Computed values

When Ca₆Ag₂Zn in Fmmm is calculated with r²SCAN, the N_3d(E_F) of Ca in states/(eV·Ca atom) is 0.75, the N_4d(E_F) of Ag in states/(eV·Ag atom) is 0.039 and the N_3d(E_F) of Zn in states/(eV·Zn atom) is 0.005.
When LiTb₂FeO₆ in R-3 is calculated with r2SCAN+U, the energy separation to the next valence band of the same spin is 0.32 eV.
When TlGdTi₂O₆ in Pmc2₁ is calculated with HSE06, on the structure from r2SCAN, of the electrons alone, at long wavelengths, the HSE06-calculated refractive-index anisotropy Δn is 0.093 and the HSE06 refractive index is 2.389.
We ran r²SCAN on TlCuZrS₃ in Cmcm (remark: without LO-TO splitting) and found that its highest phonon wavenumber at q = 0 (without LO–TO splitting) is 341 1/cm.
When HfTi4N4 in I4/m is calculated with r²SCAN, the hafnium electric field gradient (V_zz) is 32.6 ×10²¹ V/m², the quadrupole asymmetry parameter for hafnium is 0.00, the absolute value of eQV_zz/h at the hafnium nucleus is 2655 MHz, the highest NQR transition frequency for Hf is 569 MHz, the titanium electric field gradient (V_zz) is -0.99 ×10²¹ V/m² and the quadrupole asymmetry parameter for titanium is 0.60.
We ran r²SCAN on Ta₅VSn₆ in C2/m and found that its mean atomic volume is 22.5 Å^3/atom.
When amorphous IZO (Zn:In = 61:39) is calculated with r²SCAN (remark: a learned potential made the glass), the static dielectric constant is 14.534.
When Sc₂RhGa in P4/mmm is calculated with r²SCAN, the average interband ε₂ between 800 and 2500 nm is 28.
We ran r²SCAN on Ag2Ir2O5 in P21/c and found that its D_calc is 10.70 g/cc, its energy above the lowest-energy combination of other phases is 69 meV atom⁻¹, its E_coh per atom is 4.41 eV atom⁻¹ and its DOS at the Fermi level is 0.45 per eV per atom.
We ran r²SCAN on amorphous Ge-As-Te-S (27 at.% As, 26 at.% Te and 19 at.% S, balance Ge) (remark: a learned potential made the glass) and found that its static dielectric constant is 15.583.
We ran HSE06 on InTiNbO6 in P42nm and found that its calculated lowest direct bandgap is 3.66 eV.
When Cu₇Zn₃ in C2/m is calculated with r²SCAN, the interband ε_2 at 0.5 eV is 34, the interband ε_2 at 0.75 eV is 9.6, the interband ε_2 at 1 eV is 5.0, the interband ε_2 at 1.25 eV is 3.0, the interband ε_2 at 1.5 eV is 1.9 and the interband ε_2 at 2 eV is 1.9.
We ran HSE06 with spin–orbit coupling on Y₂ScIn₃Te₆ in C2/m and found that its electrical conductivity per relaxation time σ/τ of the undoped material in its most conductive direction at room temperature is 1.5 ×10¹⁸ per Ω m s, its electrical conductivity per relaxation time σ/τ of the undoped material in its most conductive direction at 600 K is 3.9 ×10¹⁸ per Ω m s, its electrical conductivity per relaxation time σ/τ of the undoped material in its most conductive direction at 900 K is 6.8 ×10¹⁸ per Ω m s, its undoped σ/τ along the second-best conducting axis at room temperature is 1.5 ×10¹⁸ per Ω m s, its undoped σ/τ along the second-best conducting axis at 600 K is 3.7 ×10¹⁸ per Ω m s and its undoped σ/τ along the second-best conducting axis at 900 K is 6.4 ×10¹⁸ per Ω m s.
We ran r2SCAN+rVV10 on BaAu2SiSeS3 in P1 and found that its 24 component of the elastic stiffness tensor in Voigt notation is -3.7 GPa, its 25 component of the elastic stiffness tensor in Voigt notation is 0.0 GPa, its 26 component of the elastic stiffness tensor in Voigt notation is 0.4 GPa, its 34 component of the elastic stiffness tensor in Voigt notation is -3.5 GPa, its 35 component of the elastic stiffness tensor in Voigt notation is -0.6 GPa and its 36 component of the elastic stiffness tensor in Voigt notation is -1.1 GPa.
We ran r²SCAN on Mg₄In₇Sn in P-1 and found that its interband ε_2 at 3 eV is 5.0 and its interband ε_2 at 5 eV is 1.0.
We ran PBEsol on L12 Pt3Ag in Pm-3m (remark: without LO-TO splitting) and found that its highest phonon wavenumber at q = 0 (without LO–TO splitting) is 205 1/cm.